Computed values

* TiV2Ta3Ge3 [Amm2, No. 38]: r2SCAN unit-cell volume 282.5 Å³, number of formula units Z 2
* AcVO3 [Imma, No. 74]: r2SCAN+U cell volume (20 atoms) 252.8 Å³
* Mn3Zn2Al [P4/mmm, No. 123]: PBE volume of the unit cell 80.72 Å³, number of atoms in the cell 6, volume per atom 13.45 Å³
* CuZr2Sb3 [P-4m2]: r2SCAN volume of the unit cell (6 atoms) 133.2 Å³
* TiSiS [P4/nmm, No. 129]: r2SCAN cell volume V 89.28 Å³, number of atoms in the cell 6
* Cu3VTe2Se2 [Cmm2, No. 35]: r2SCAN+rVV10 unit cell volume (Z = 2) 369.1 Å³
* MgSn5Te6 [C2/m, No. 12]: PBEsol unit cell volume (Z = 2) 728.1 Å³
* Sn3Pb3S2Se4 [C2, No. 5]: AM05 conventional cell volume (Z = 2) 636.0 Å³, volume per atom 26.50 Å³
* Ba3GeO5 [P-43m]: MACE-MPA-0 (machine-learned potential) volume of the conventional unit cell (Z = 1) 180.1 Å³
* Li2MgGeTe4 [I-42m, No. 121]: r2SCAN cell volume 495.4 Å³, number of atoms in the cell 16
* Sr16Rh8Ta7SbO48 [I4/m]: r2SCANh unit cell volume (Z = 2) 1987 Å³
* Hf8FeCoZn2 [I4/mmm]: r2SCAN volume of the unit cell (Z = 2) 446.4 Å³
* Zn3In [I4/mmm]: r2SCAN cell volume 274.0 Å³, number of formula units Z 4
* ScNiBO4 [Pmc21, No. 26]: PBE+U cell volume 291.8 Å³, number of formula units Z 4
* Al2SeS [P2/m, No. 10]: PBEsol (remark: doubtful) unit cell volume 196.0 Å³, number of formula units Z 2
* V6CoCu [P-6m2, No. 187]: PBE unit cell volume (8 atoms) 104.2 Å³
* HfZr2VO8 [Pmm2, No. 25]: PET-OMat-S (machine-learned potential) cell volume V 132.4 Å³, number of atoms in the cell 12
* Ni2CuB [Pnma, No. 62]: r2SCAN unit cell volume 151.0 Å³, number of formula units Z 4
* CaAl2Si2-type BaMg2As2: LDA unit cell volume 129.2 Å³, number of atoms in the cell 5
* Ca2PbO4 [Pbam, No. 55]: r2SCAN unit cell volume (14 atoms) 194.7 Å³, volume per atom 13.91 Å³
* MgZn3Te4 [Pm]: MACE-MPA-0 (machine-learned potential) cell volume V 249.0 Å³, number of atoms in the cell 8
* TiWMoNi [F-43m]: MACE-MPA-0 (machine-learned potential) volume of the conventional unit cell (Z = 4) 234.1 Å³, volume per atom 14.63 Å³
* Ti4PdCu [Cmmm, No. 65]: r2SCAN volume of the unit cell (12 atoms) 187.8 Å³, volume per atom 15.65 Å³
* Ca7Sb3O2 [I4/mmm, No. 139]: LDA cell volume V 542.4 Å³, number of atoms in the cell 24, volume per atom 22.60 Å³
* Ag47InS24 [Amm2]: r2SCANh cell volume V (Z = 2) 2962 Å³
* Ba4Pd11Cd2H2 [C2/m, No. 12]: r2SCAN volume of the unit cell 753.5 Å³, number of formula units Z 2
* MgCdZn3Te5 [R3m, No. 160]: PBEsol cell volume (hexagonal axes) 904.7 Å³, number of atoms in the cell 30
* FeRh3Al2 [P4/mmm]: PBEsol unit cell volume (Z = 1) 78.32 Å³, volume per atom 13.05 Å³
* AgGePS [Pca21, No. 29]: r2SCAN+rVV10 unit-cell volume (Z = 4) 339.5 Å³, volume per atom 21.22 Å³
* Li3Nb2BiO9 [P-3m1]: PBEsol unit cell volume (15 atoms) 191.0 Å³
* MgPtZn [F-43m, No. 216]: HSE06 cell volume V 225.4 Å³, number of atoms in the cell 12, volume per atom 18.78 Å³
* CuMg3O4 [I4/mmm, No. 139]: r2SCAN+U cell volume V (16 atoms) 149.3 Å³